r2SCAN meta-GGA predicts that Zr2Ni2AlBi (space group I-42d) (at 300 K) has an intragrain lattice thermal conductivity along a for a grain size of 100 nm of 5.3 W m-1 K-1, an intragranular κ_lat along the b axis (grain size 100 nm) of 5.3 W m-1 K-1 and a c-axis lattice thermal conductivity of a single 100 nm grain of 3.9 W m-1 K-1.